Cu6As4S9 in P1 by r²SCAN => C$_{24}$ 0.8 GPa, C$_{25}$ 0.2 GPa, C$_{26}$ -9.5 GPa, C$_{34}$ -0.2 GPa, C$_{35}$ -0.4 GPa, C$_{36}$ 9.5 GPa
Cu2(OH)3Cl in P21/m by r2SCAN+rVV10 => C$_{44}$ 20.5 GPa, C$_{55}$ 16.0 GPa, C$_{66}$ 31.5 GPa, C$_{15}$ -0.7 GPa, C$_{25}$ -0.2 GPa, C$_{35}$ -3.6 GPa
Mg2Pd3As in R-3m by r²SCAN => C$_{11}$ 166 GPa, C$_{12}$ 90.2 GPa, C$_{13}$ 89.1 GPa, C$_{33}$ 223 GPa, C$_{44}$ 37.3 GPa, C$_{14}$ 7.8 GPa
Ba$_3$CaPdO$_6$ in R$\bar{3}$c by r²SCAN => C$_{11}$ 167 GPa, C$_{12}$ 73.3 GPa, C$_{13}$ 58.6 GPa, C$_{33}$ 206 GPa, C$_{44}$ 50.8 GPa, C$_{14}$ 2.7 GPa
AgZn$_2$Ga in R3m by r²SCAN (remark: elastically unstable) => C$_{11}$ 93.9 GPa, C$_{12}$ 84.6 GPa, C$_{13}$ 64.0 GPa, C$_{33}$ 169 GPa, C$_{44}$ 23.8 GPa, C$_{14}$ 16.3 GPa
FePt$_3$Sb$_8$ in P2/m by r²SCAN => C$_{46}$ -3.7 GPa
Ge$_2$WF$_8$ in P$\bar{1}$ by r2SCAN+U+rVV10 => C$_{24}$ -8.7 GPa, C$_{25}$ 0.2 GPa, C$_{26}$ -6.1 GPa, C$_{34}$ -5.8 GPa, C$_{35}$ -1.4 GPa, C$_{36}$ -4.6 GPa
C$_{28}$H$_{24}$N$_2$O$_2$S in C2 by r2SCAN+rVV10 => C$_{44}$ 6.2 GPa, C$_{55}$ 6.1 GPa, C$_{66}$ 1.0 GPa, C$_{15}$ 3.1 GPa, C$_{25}$ -0.8 GPa, C$_{35}$ -3.7 GPa
BaZn(CO$_3$)F$_2$ in P6$_3$/m by r²SCAN => C$_{11}$ 143 GPa, C$_{12}$ 69.8 GPa, C$_{13}$ 39.8 GPa, C$_{33}$ 83.1 GPa, C$_{44}$ 34.0 GPa
CsReF$_6$ in R$\bar{3}$ by r²SCAN => C$_{11}$ 28.8 GPa, C$_{12}$ 9.3 GPa, C$_{13}$ 5.1 GPa, C$_{33}$ 32.2 GPa, C$_{44}$ 2.5 GPa, C$_{14}$ -0.4 GPa
tin hexaselenohypodiphosphate (Sn$_2$P$_2$Se$_6$) in Pc by r2SCAN+rVV10 and r2SCAN => C$_{11}$ 45.6 GPa, C$_{12}$ 16.5 GPa, C$_{13}$ 12.3 GPa, C$_{22}$ 35.4 GPa, C$_{23}$ 16.6 GPa, C$_{33}$ 28.7 GPa
LaNi$_4$Si$_2$ in I4/mcm by r²SCAN => C$_{11}$ 249 GPa, C$_{12}$ 91.9 GPa, C$_{13}$ 129 GPa, C$_{33}$ 245 GPa, C$_{44}$ 33.9 GPa, C$_{66}$ 28.8 GPa